Calculated properties

Within DFT-PBEsol, CdMnSe₂ (R3m) (remark: not the ground state) is found to have a unit cell volume (hexagonal axes, Z = 3) of 318.7 Å³.